Lithium at an interstitial site in PdRb2F6 (space group Fm-3m) (under the most favorable growth conditions for the defect) was studied in r2SCAN with HSE06 band edges (remark: further charges may be stable; Its formation energy is below zero at every Fermi level, so either the crystal takes up this defect in bulk, or a competing phase that would limit it isn't listed), where its formation energy with Fermi level in mid gap equals -0.69 eV.
Nitrogen on the oxygen site in Nb2Ba4TeO12 (space group R3m) (9b site (0.17, 0.83, 0.33), under growth conditions most favorable to the defect) was studied in r2SCAN with HSE06 band edges, where its formation energy with Fermi level in mid gap equals 3.97 eV.